MS-B86bl predicts that β′-TaRu has a unit cell volume of 31.28 Å³, a number of atoms in the cell of 2 and a volume per atom of 15.64 Å³.
MACE-MPA-0 (machine-learned potential) gives iron cadmium selenide (FeCd3Se4) (P-42m) a unit cell volume (8 atoms) of 225.8 Å³.
DFT (r2SCAN) gives LiBeAsO4 (R3) a unit cell volume (hexagonal axes, 126 atoms) of 1338 Å³ and a volume per atom of 10.62 Å³.
vdW-DF gives tungsten dioxide (WO2) (Pbcn) a conventional cell volume of 137.0 Å³ and a number of atoms in the cell of 12.
PET-OMAD-S (machine-learned potential) predicts that ScTaO4 (I41md) has a cell volume (Z = 4) of 282.8 Å³.
PET-OMat-S (machine-learned potential) gives CuSiC (F-43m) a volume of the conventional unit cell (Z = 4) of 145.6 Å³.
r2SCAN-L predicts that AuInTeSe (P1) has a conventional cell volume of 241.2 Å³ and a number of atoms in the cell of 8.
MACE-MPA-0 (machine-learned potential) gives Cd5STe4 (R3m) a unit cell volume (hexagonal axes) of 1039 Å³, a number of formula units Z of 3 and a volume per atom of 34.63 Å³.
SevenNet-l3i5 (machine-learned potential) predicts that intermetallic Ca3MgLa2Pt4 (C222) has a volume of the conventional unit cell (20 atoms) of 497.4 Å³ and a volume per atom of 24.87 Å³.
SCAN predicts that scandium indium aluminum nitride (ScInAl2N4) (P4/mmm) has a volume of the unit cell of 82.91 Å³ and a number of formula units Z of 1.
vdW-DF-cx gives cesium potassium lanthanum oxide (CsKLa2O4) (P-6m2) a volume of the unit cell (8 atoms) of 156.3 Å³.
PET-OMat-S (machine-learned potential) predicts that iron germanide (Fe5Ge) (P4/mmm) has a volume of the conventional unit cell of 71.09 Å³ and a number of formula units Z of 1.
DFT (r2SCAN) predicts that K2Na2SiO4 (P-1) has a unit-cell volume (Z = 2) of 271.3 Å³.
r2SCAN+SOC predicts that orthorhombic LaScO3 (Pnma) has a conventional cell volume (Z = 4) of 266.5 Å³.
DFT (PBE) gives fcc rhodium a cell volume V (4 atoms) of 56.15 Å³.
r2SCAN+D3(BJ) gives intermetallic HfMoGa (P4/nmm) a unit cell volume (6 atoms) of 102.9 Å³.
PET-OMat-S (machine-learned potential) predicts that PtNiAl3 (P21/m) has a unit cell volume (Z = 2) of 151.4 Å³.
DFT (r2SCAN) gives Co21Ge2B6 (Fm-3m) a cell volume of 1119 Å³ and a number of atoms in the cell of 116.
PET-MAD-S 1.6 (machine-learned potential) predicts that cesium silver gold selenide (Cs2AgAuSe2) (P-6m2) has a volume of the unit cell of 193.0 Å³ and a number of formula units Z of 1.
DFT (r2SCAN) predicts that LiCd2Ga (Fm-3m) has a volume of the conventional unit cell (Z = 4) of 298.2 Å³ and a volume per atom of 18.64 Å³.
r2SCAN+SOC predicts that intermetallic HfSc2Ru2Ga (I4/mmm) has a volume of the unit cell of 412.1 Å³ and a number of formula units Z of 4.
PET-MAD-S 1.6+D3(BJ) (machine-learned potential) gives Bi2STeI2 (P3m1) a unit cell volume (Z = 1) of 211.1 Å³.
MACE-MPA-0 (machine-learned potential) gives intermetallic TiPdAg2 (Pmmn) a cell volume of 133.2 Å³, a number of atoms in the cell of 8 and a volume per atom of 16.65 Å³.
OFR2 predicts that scandium tantalum sulfide (Sc4TaS2) (Cmcm) has a cell volume (Z = 4) of 557.9 Å³ and a volume per atom of 19.92 Å³.